{"compound": "chalcopyrite CuBSe₂", "space_group": "#122", "method": "HSE06", "theoretical band gap [eV]": 2.41}